Computed values

Nb3Cu (P4/nmm); r²SCAN; conventional cell volume 132.5 Å³; number of formula units Z 2
TaAsP (C2/m, monoclinic); MACE-MPA-0+D3(BJ) (machine-learned potential); conventional cell volume 199.6 Å³; number of formula units Z 4
cadmium mercury telluride (Cd5HgTe6) (P31m, trigonal); Stillinger-Weber (force field); conventional cell volume 407.2 Å³; number of atoms in the cell 12
magnesium nickel arsenide (MgNi4As2) (P4_2/mnm, tetragonal); r²SCAN; conventional cell volume (Z = 2) 186.1 Å³